Within r2SCAN with HSE06 band edges, the thallium/aluminum phosphide (110) metal-semiconductor junction (remark: this method failed a lab check: a barrier's change between two contacts on one III–V crystal; this method failed a lab check: a barrier's change between two nitrides or other such compounds on Si or Ge) is found to have an n-type SBH of 0.78 eV and a p-type SBH of 1.48 eV.
tin dioxide (110) [P4$_2$/mnm] covered by ruthenium(0001) [P6$_3$/mmc] was studied in r2SCAN+rVV10 with HSE06 band edges (remark: this method failed a lab check: a barrier's change between two metals on one substrate), where its n-type SBH equals -0.00534 eV and its p-type SBH equals 2.86 eV.
lithium iodide (110) [Fm$\bar{3}$m] covered by yttrium dodecaboride (110) [Fm$\bar{3}$m] was studied in r2SCAN+rVV10 with HSE06 band edges (remark: this method failed a lab check: a barrier's change between two metals on one substrate), where its n-type SBH equals 2.58 eV and its p-type SBH equals 2.38 eV.
Within r2SCAN with HSE06 band edges, the Hf$_5$Ge$_3$/InGaP$_2$(110) metal-semiconductor junction (remark: this method failed its lab check) is found to have an n-type SBH of 0.85 eV and a p-type SBH of 0.89 eV.
Within r2SCAN with HSE06 band edges, the trichromium silicide/gallium nitride (0001) metal-semiconductor junction (remark: this method failed its lab check) is found to have an n-type SBH of 1.03 eV and a p-type SBH of 2.13 eV.
Within r2SCAN, N-for-O substitution at the Au/β-Ga$_2$O$_3$ interface, Au(001) on β-Ga$_2$O$_3$(100) (areal density 2.83 × 10¹⁴ cm⁻²) (remark: an idealized interface; this method failed its lab check on Si and Ge) is found to have an electron barrier height of 0.67 eV and a p-type Schottky barrier height of 2.36 eV.
calcium fluoride (111) [Fm$\bar{3}$m] covered by YZn(111) [Pm$\bar{3}$m] was studied in r2SCAN+rVV10 with HSE06 band edges (remark: this method failed a lab check: a barrier's change between two metals on one substrate), where its n-type SBH equals 1.84 eV and its p-type SBH equals 7.65 eV.
α-In$_2$Se$_3$ monolayer (tetrahedral indium down) contacted by vanadium diselenide was studied in r2SCAN+rVV10 with HSE06 band edges (remark: this method failed a lab check: a barrier's change between two contacts, against spectra), where its n-type SBH equals 1.15 eV and its p-type SBH equals 0.392 eV.
Within r2SCAN+rVV10 with HSE06 band edges, Ca$_4$P$_2$O(001) [I4/mmm] covered by calcium(100) [Fm$\bar{3}$m] (remark: this method failed a lab check: a barrier's change between two metals on one substrate) is found to have an n-type SBH of 0.00693 eV and a p-type SBH of 2.03 eV.
Within r2SCAN+rVV10 with HSE06 band edges, chromia(0001) [R$\bar{3}$c] covered by Ta$_4$AlC$_3$(0001) [P6$_3$/mmc] (remark: this method failed a lab check: a barrier's change between two metals on one substrate) is found to have an n-type SBH of 0.968 eV and a p-type SBH of 3.58 eV.
Within r2SCAN with HSE06 band edges, the YZn$_3$/germanium(110) metal-semiconductor junction (remark: this method failed its lab check) is found to have an n-type SBH of 0.38 eV and a p-type SBH of 0.27 eV.
Within r2SCAN+rVV10 with HSE06 band edges, Cmcm YSi(111) on Cm InGa3N4(010) [wurtzite (11-20)] (remark: this method failed a lab check: a barrier's change between two metals on one substrate) is found to have an n-type SBH of 0.13 eV and a p-type SBH of 2.05 eV.
Within r2SCAN+rVV10 with HSE06 band edges, CuPN$_2$(110) [I$\bar{4}$2d] covered by ruthenium aluminide (110) [Pm$\bar{3}$m] (remark: this method failed a lab check: a barrier's change between two metals on one substrate) is found to have an n-type SBH of 2.10 eV and a p-type SBH of 1.19 eV.
Within r2SCAN+rVV10 with HSE06 band edges, aluminum arsenide (110) [F$\bar{4}$3m] covered by hafnium nitride (100) [Fm$\bar{3}$m] (remark: this method failed a lab check: a barrier's change between two metals on one substrate) is found to have an n-type SBH of 1.22 eV and a p-type SBH of 0.76 eV.
Ca$_4$As$_2$O(001) [I4/mmm] covered by hafnium(10$\bar{1}$0) [P6$_3$/mmc] was studied in r2SCAN+rVV10 with HSE06 band edges (remark: this method failed a lab check: a barrier's change between two metals on one substrate), where its n-type SBH equals 0.01 eV and its p-type SBH equals 1.85 eV.
Within r2SCAN+rVV10 with HSE06 band edges, the gold(001)–brookite-type titanium dioxide (110) interface is found to have an n-type SBH of 0.51 eV. When Au on TiO2 is measured, the Schottky barrier for electrons is 1 eV (film, approximate, air pressure lowered to 40 mbar, current-voltage).